DFT results

At the DFT-r2SCAN level, Na2HfTe3 (space group C2/m) shows an elastic shear modulus of 19 GPa and an elastic modulus of 47 GPa. At the r2SCAN+rVV10 with HSE06 band edges level, a S monovacancy (V_{S}) in 2H-tungsten disulphide (space group P63/mmc) shows a number of unpaired electrons (q = 0) of 0.00 and a number of unpaired electrons (q = -1) of 1. According to DFT-r2SCAN, Sc4RuCu2 (space group R-3m) has a Cu quadrupolar coupling constant CQ (absolute value) of 3.15 MHz and a maximum copper nuclear quadrupole resonance (NQR) frequency of 1.58 MHz. At the PET-OMAD-S (machine-learned potential) level, Pb3Zn2S5 (space group R-3m) (remark: without LO-TO splitting) shows a highest optical phonon frequency at Γ of 261 cm-1. At the r2SCAN+rVV10 level, Rb3La2NdTe6 (space group C2/m) (remark: 4f levels left out) shows an energy above the hull (EAH) of 0.0 meV per atom and a calculated density of 5.01 g cm⁻³. According to DFT-r2SCAN, the (010) surface of SrLaAu3 (space group Cmcm) has a work function φ of 2.63 eV. According to MACE-MPA-0 (machine-learned potential), ZrTi3Si4 (space group Cm) (-1% uniaxial strain along [100]) has a lowest ω_opt(Γ) (< 0 if imaginary) of 121.1 cm-1. At the r2SCAN+U level, Rb3Y3NpO8 (space group R-3m) shows an energy above the hull (EAH) of 25 meV per atom and a calculated density of 5.32 g cm⁻³. At the PBEsol+DMFT level, FeRh2Al3(110) (space group P4/mmm) (6.2 Å film) shows a largest persistent d-electron local moment in the paramagnet of 1.724 μB and a max. instantaneous d moment of 2.217 μB. According to DFT-r2SCAN, RbAgO (space group I4/mmm) has a one-dimensional r.m.s. amplitude of vibration of rubidium atoms at 298 K of 0.140 Å, a one-dimensional r.m.s. amplitude of vibration of silver atoms at 298 K of 0.131 Å and a one-dimensional r.m.s. amplitude of vibration of oxygen atoms at 298 K of 0.135 Å. At the r2SCAN+rVV10 level, Fr3ScS3 (space group C2/m) shows a ΔHf of -1.67 eV/atom. At the r2SCAN+rVV10 level, KPuCl5 (space group C2/c) shows an electron DOS mass mde of 12 m0, a conduction band effective density of states Nc at room temperature of 1.1e+21 per cm³, an energy offset of the next same-spin conduction band of 0.00 eV, an exchange splitting between the conduction band minima of the two spin channels of 1.03 eV, an effective mass of a hole (m*h) of 4.6 m0 and a mdh* of 2.5 m0. At the DFT-r2SCAN level, TbBi2O4Br (space group P4/mmm) (at 600 K) shows a size of cubic forces relative to harmonic forces in per cent for classical thermal motion of 21, a percentage of the inverse lifetime of heat-carrying phonons due to four-phonon collisions of 17 and a wave-like tunneling share of κL in percent of 9. According to HSE06+D3(BJ), In2Ga2S3Se (space group R3m) (+2% biaxial strain in the (0001) plane, other dimensions held) has a lowest ω_opt(Γ) (< 0 if imaginary) of 22.29 cm-1. At the r2SCAN with spin–orbit coupling level, hole transport in C14H18CdO12S2 (space group P-1) (remark: The holes are so heavy that they may hop rather than move in bands, which the calculation assumes) shows a S (600 K, doping 1e+18 cm⁻³) of 744 uV/K, a S (600 K, doping 1e+19 cm⁻³) of 546 uV/K, a S (600 K, doping 1e+20 cm⁻³) of 348 uV/K and a S (600 K, doping 1e+21 cm⁻³) of 151 uV/K. At the r2SCAN+rVV10 level, C2/m TaTe2(20-1) on P63/mmc Ti3SiC2(0001) shows an ideal work of separation (W_sep) of 2.19 J m⁻², a shortest nearest-neighbour distance across the interface of 2.67 Å and a work function of TaTe2 minus that of Ti3SiC2 of 0.14 eV. At the r2SCAN+rVV10 level, C11H7Br2N5O6 (space group P-1) shows an energy above the hull (EAH) of 434 meV per atom, a cohesive energy of 4.86 eV/atom and a calculated density of 2.16 g cm⁻³. According to DFT-r2SCAN, Ca3Pd2(10-11) (space group R-3) (outermost layer Pd, subsurface Ca) has a surface formation energy of 0.68 J m⁻². According to DFT-r2SCAN, K2GaB5O10·4H2O (space group C2221) has an energy above the hull (EAH) of 20 meV per atom, a cohesive energy of 5.05 eV/atom and a calculated density of 2.20 g cm⁻³. According to r2SCAN+rVV10, MoPt3Sb12 (space group R-3) has a net magnetic moment μ of 0.00 μ_B/atom. According to DFT-r2SCAN, CsCuCl2 (space group R-3m) has a lowest ω_opt(Γ) (< 0 if imaginary) of 62.67 cm-1. According to DFT-r2SCAN, Bi2ZrO5 (space group Pnma) has a number of electrons in occupied 2p states per O atom of 5.0 and an occupied O 2p band centre relative to the VBM of -3.11 eV. At the DFT-r2SCAN level, Ti5CuGa3 (space group P63/mcm) shows a NN Ti–Ga separation of 2.61 Å, a NN Ti–Cu separation of 2.67 Å and a Ti–Ti nearest-neighbor distance of 2.68 Å. At the r2SCAN with spin–orbit coupling level, Bi3ScO7 (space group C2221) (remark: The undoped crystal's own electrons and holes change the coefficient by 10 μV/K or more up to 10²⁰ per cm³ at 300 K, up to 10²¹ at 600 K and up to 10²¹ at 900 K, and the second set's often at heavier doping and lower temperature too. Those values, of which some even have their sign reversed, hang on the overlap, and on giving electrons and holes the same relaxation time. r2SCAN can close a real gap. HSE06 gives these bands a gap of 0.12 eV) shows a S (undoped, 300 K) of -70 uV/K, a S (undoped, 600 K) of -40 uV/K and a S (undoped, 900 K) of -18 uV/K.